r2SCAN gives Fe2Pt (Cmmm) (keeping the Fe2Co lattice) a net magnetic moment μ of 2.05 μB per atom.
r²SCAN+SOC gives Rb2NaScCl6 (Fm-3m) a depth of the split-off band below the valence-band maximum of 0.065 eV, an energy separation of the spin-split valence bands of 0.00 meV, a VB spin-splitting coefficient α of 0.00 eV Å, a CB split-off energy of 0.020 eV and a spin splitting Δ_CB of 0.00 meV.
BEEF-vdW gives Co7Ir (P-6m2) (remark: doubtful: it includes the strain energy of another functional's geometry) a formation energy per atom of 0.02 eV atom⁻¹.
r2SCAN predicts that RhIrCuGa (F-43m) has a reflectance (λ = 450 nm) of 49 %, a reflectance (λ = 550 nm) of 52 %, a reflectance (λ = 633 nm) of 53 % and a reflectance (λ = 650 nm) of 53 %.
MGGAC predicts that orthorhombic CuGeO3 ((001) biaxial strain, ε = +1%) (remark: not the ground state) has a largest atomic spin magnetic moment of 0.736 μB.
HSE06 gives a neutral Al vacancy (next to 5 Ag, 3 Al and 4 Cu) in Ag2CuAl4 (Imm2) (35-atom cell) a DOS near E_F (about ±0.4 eV) of 0.287 states/eV per atom.
r2SCAN gives LaRh2SnP (P4/nmm) an unscreened intraband plasma energy of 3.72 eV, a smallest eigenvalue of the unscreened plasma frequency tensor of 3.27 eV, an energy of the lowest plasmon mode of 15.34 eV, a solar absorptance α_s (opaque) of 48 %, a visible transmittance T_vis at a film thickness of 10 nm of 32 % and a spectral extent of optical hyperbolicity of 0.00 eV.
r2SCAN gives the 189Os Mössbauer resonance in Tb3Os (Pnma) an osmium isomer shift δ_IS (rel. to Ir-189 source) of -2.29 mm/s.